lithium cadmium indium arsenide LiCdIn3As4 (P-4m2)
functional: r2SCAN+rVV10
net magnetic moment: 0.00 μB/formula unit

Mn-Au-Zn compound MnAu4Zn3 (P4/mmm)
functional: r2SCAN
remark: not the ground state
net magnetic moment: 4.31 μB/formula unit

B3O3N (P63/mmc)
functional: r2SCAN
net magnetic moment: 0.00 μB/formula unit

iron palladium phosphide Fe2PdP (Cmcm)
functional: r2SCAN
net magnetic moment: 0.00 μB/formula unit

vanadium rhenium boride VRe4B3 (I4/mcm)
functional: PBEsol
net magnetic moment: 0.00 μB/formula unit

In-Mn-Ni compound In2MnNi (P4/mmm)
functional: PBE
remark: another spin order may be lower
net magnetic moment: 3.21 μB/formula unit

Sr-Gd-Al compound Sr3GdAl8 (R3m)
functional: r2SCAN+rVV10
remark: the magnetic order is undecided
net magnetic moment: 0.00 μB/formula unit

tungsten molybdenum sulfide WMoS4 (Pmmn)
functional: HSE06+D3
net magnetic moment: 0.00 μB/formula unit

neptunium osmium silicide NpOs2Si2 (I4/mmm)
functional: LDA
net magnetic moment: 3.10 μB/formula unit

trilithium nitride (Li3N) (P63/m)
functional: HSE06
net magnetic moment: 0.00 μB/formula unit

Mg2B2O (R-3m)
functional: r2SCAN
net magnetic moment: 0.00 μB/formula unit

TiCo6Pt5 (Cmmm)
functional: rVV10
remark: another spin order may be lower
net magnetic moment: 9.73 μB/formula unit

U-Mo-Ir compound UMo2Ir17 (R-3m)
functional: r2SCAN
net magnetic moment: 0.00 μB/formula unit

thallium strontium iron oxide TlSr3Fe2O8 (Pmm2)
functional: r2SCAN
net magnetic moment: 0.00 μB/formula unit

tungsten bronze-type K2CeTa5O15
functional: r2SCAN+U
net magnetic moment: 1.00 μB/formula unit

CsAmSe2 (R-3m)
functional: r2SCAN+rVV10
net magnetic moment: 6.0 μB/formula unit